Computed values

compound & space group & functional & result \\
\hline
ScFe$_4$P$_2$ & P4$_2$/mnm & r²SCAN & mean phonon frequency (Sc) 188 cm-1; mean phonon frequency (Fe) 201 cm-1; mean phonon frequency (P) 309 cm-1 \\
CuFe2InSe4 & I-42m & r²SCAN & mean phonon frequency (Cu) 120 cm-1; mean phonon frequency (Fe) 165 cm-1; mean phonon frequency (In) 120 cm-1; mean phonon frequency (Se) 152 cm-1 \\
β-molybdenum disilicide & - & r²SCAN & mean phonon frequency (Mo) 231 cm-1; mean phonon frequency (Si) 323 cm-1 \\
NiScGaO$_4$ & Imma & r²SCAN+U & mean phonon frequency (Ni) 221 cm-1; mean phonon frequency (Sc) 296 cm-1; mean phonon frequency (Ga) 243 cm-1; mean phonon frequency (O) 459 cm-1 \\
CaNiPt$_3$O$_8$ & R$\bar{3}$m & r²SCAN+U & mean phonon frequency (Ca) 193 cm-1; mean phonon frequency (Ni) 214 cm-1; mean phonon frequency (Pt) 203 cm-1; mean phonon frequency (O) 498 cm-1 \\
Ba3MnSb2O6 & P-3m1 & r²SCAN+U & mean phonon frequency 223 cm-1; Debye temperature of the mean phonon frequency 429 K; widest phonon gap 41 cm-1; zero point energy 41.5 meV/atom; isochoric specific heat at 298 K 0.329 J/(g K) \\
ordered Ba$_{0.5}$Sr$_{0.5}$TiN$_2$ & P4mm & r²SCAN & mean phonon frequency (Ba) 108 cm-1; mean phonon frequency (Sr) 115 cm-1; mean phonon frequency (Ti) 334 cm-1; mean phonon frequency (N) 450 cm-1 \\
2H-copper indium oxide & P6$_3$/mmc & r²SCAN & mean phonon frequency (Cu) 160 cm-1; mean phonon frequency (In) 172 cm-1; mean phonon frequency (O) 455 cm-1 \\
MgInGaF$_6$ & P312 & r²SCAN & mean phonon frequency (Mg) 343 cm-1; mean phonon frequency (In) 51 cm-1; mean phonon frequency (Ga) 253 cm-1; mean phonon frequency (F) 297 cm-1 \\
CuFeS2 & I-42d & r²SCAN & mean phonon frequency (Cu) 124 cm-1; mean phonon frequency (Fe) 196 cm-1; mean phonon frequency (S) 267 cm-1 \\
CaC2-III & C2/m & r²SCAN & mean phonon frequency (Ca) 188 cm-1; mean phonon frequency (C) 536 cm-1 \\
OsGa$_3$ & P4$_2$/mnm & r²SCAN & mean phonon frequency (Os) 162 cm-1; mean phonon frequency (Ga) 165 cm-1 \\